DFT results

1. Hg₃KRb₂Sb₂ [No. 166]: MACE-MPA-0 (machine-learned potential) (remark: doubtful: it relaxed to a cell whose proportions differ from the given one's by over 8%) cell volume V (hexagonal axes, 24 atoms) 1001 Å³
2. RuTiSr₂O₆ [No. 127]: DFT-PBE cell volume V 245.8 Å³, number of atoms in the cell 20
3. GaIn₃Sb₄ [No. 215]: CHGNet 0.3.0 (machine-learned potential) cell volume V 279.4 Å³, number of atoms in the cell 8
4. double perovskite InBa₂SbO₆: DFT-PBE cell volume V 588.8 Å³, number of atoms in the cell 40
5. alpha-AgNpO₅Se: r2SCAN+U cell volume V (Z = 4) 477.4 Å³
6. Hg₂CdS₃ [No. 8]: PET-OMAD-S (machine-learned potential) cell volume V (24 atoms) 602.8 Å³, volume per atom 25.12 Å³
7. AuAgBr₂Cl₂ [No. 14]: rev-vdW-DF2 cell volume V (Z = 2) 310.3 Å³
8. Al₂S₃ [No. 12]: DFT (r2SCAN) cell volume V 377.0 Å³, number of atoms in the cell 20
9. SnIrZr [No. 190]: vdW-DF-cx cell volume V 339.7 Å³, number of formula units Z 6, volume per atom 18.87 Å³
10. TeSO₅ [No. 2]: r2SCAN+rVV10 cell volume V (56 atoms) 747.0 Å³
11. NiAl₂O₅ [No. 15]: r2SCAN+U cell volume V 1411 Å³, number of formula units Z 20, volume per atom 8.820 Å³
12. Nb₂CGa MAX phase [No. 194]: DFT (r2SCAN) cell volume V (Z = 2) 115.6 Å³, volume per atom 14.45 Å³
13. BiRbSeTe [No. 160]: HSEsol cell volume V (hexagonal axes) 410.0 Å³, number of atoms in the cell 12
14. SnCrKO₄ [No. 9]: PBE+U cell volume V 513.2 Å³, number of formula units Z 4
15. RhZr₂Y [No. 99]: HISS+SOC (remark: doubtful: it relaxed to a cell whose proportions differ from the given one's by over 8%) cell volume V 91.22 Å³, number of formula units Z 1
16. cubic WNiSr₂O₆ [No. 225]: DFT (r2SCAN) cell volume V (Z = 4) 492.0 Å³, volume per atom 12.30 Å³
17. LaI [P63/mmc]: DFT-PBE cell volume V 134.7 Å³, number of formula units Z 2
18. Mg₅Si [No. 189]: MS0 cell volume V 125.0 Å³, number of formula units Z 1
19. Ta3NbC4 [Pm-3m]: LAK cell volume V 90.99 Å³, number of atoms in the cell 8
20. InLa₂N₃ [No. 15]: r2SCANh cell volume V (Z = 8) 831.4 Å³, volume per atom 17.32 Å³
21. Ga₃Ba₂Ge [No. 69]: r2SCAN+rVV10 cell volume V 1338 Å³, number of formula units Z 8
22. NiTiSrP₂ [No. 119]: DFT (r2SCAN) cell volume V (10 atoms) 187.7 Å³
23. SnZrI5Cl [P1]: DFT-PBEsol cell volume V 299.8 Å³, number of atoms in the cell 8, volume per atom 37.48 Å³
24. PbAgCsF₆ [No. 149]: SevenNet-0 (machine-learned potential) cell volume V (9 atoms) 214.5 Å³
25. LuYO₃ [No. 156]: revTPSS cell volume V 64.94 Å³, number of atoms in the cell 5
26. Ru₉W₂V [No. 123]: DFT (r2SCAN) cell volume V (12 atoms) 166.4 Å³
27. Pd [No. 225]: SevenNet-l3i5 (machine-learned potential) cell volume V (4 atoms) 61.85 Å³, volume per atom 15.46 Å³
28. ZnNiGe2O6 [C2/c]: hybrid DFT (HSE06) cell volume V 443.6 Å³, number of formula units Z 4, volume per atom 11.09 Å³
29. LaSr [No. 65]: AM05 cell volume V (4 atoms) 167.1 Å³
30. AuAgK₂H₆ [No. 139]: DFT (r2SCAN) cell volume V 286.2 Å³, number of formula units Z 2, volume per atom 14.31 Å³
31. CdHgTe2 [P3m1]: Stillinger-Weber (force field) cell volume V (4 atoms) 135.4 Å³
32. PdTe2 [P-3m1]: DFT (r2SCAN) cell volume V (3 atoms) 75.18 Å³